- C16H15N3O3S in P-1: r2SCAN+rVV10 effective mass mn* for electrons 9° away from [01−1] 1.2 mₑ, effective mass mn* for electrons 15° away from [1−1−1] 5.1 mₑ, me* (15° from a*) 11 mₑ
- diarsenic pentasulfide in Fdd2, orthorhombic: r2SCAN+rVV10 effective mass of electrons along the crystallographic b axis 0.47 mₑ, effective electron mass in the c direction 1.7 mₑ, electron m* (∥ a) 2.5 mₑ
- Ni5GeO4(BO3)2 in Pmc21, orthorhombic: r2SCAN+U electron m* (∥ a) 0.37 mₑ, effective electron mass in the c direction 0.49 mₑ, effective mass of electrons along the crystallographic b axis 1.3 mₑ
- K2Ba2NpO6 in C2/m: DFT-r2SCAN me* (8° from a*) 9.3 mₑ, effective mass of electrons along the crystallographic b axis 12 mₑ, electron effective mass at 8° from the c axis 13 mₑ
- Rb2Hg(HF2)F4 in C2/m, monoclinic: DFT-r2SCAN effective mass of electrons along the crystallographic b axis 37 mₑ, conduction-band effective mass at 9° from the normal to the (001) plane 37 mₑ
- Ba3Ta2O8 in R-3m, rhombohedral: DFT-r2SCAN me* (∥ ab) 0.40 mₑ, effective electron mass in the c direction 0.62 mₑ
- ZnMnO(PO4) in C2/c, monoclinic: r2SCAN+U effective mass mn* for electrons 4° away from [101] 0.77 mₑ, effective electron mass m*e (∥ [10−1]) 0.88 mₑ
- C7H6N2O3 in P21/c: r2SCAN+rVV10 effective mass of electrons along the crystallographic b axis 1.3 mₑ, conduction-band effective mass at 8° from the normal to the (001) plane 16 mₑ